DFT results

According to r2SCAN, Ho₅Sb₃ (space group P6₃/mcm, no. 193) has a shear modulus of 41 GPa and a Young's modulus of 105 GPa.
According to PBEsol, LuBiO₂ (space group R3̄m, no. 166) has a shear modulus of 42 GPa and a Young's modulus of 114 GPa.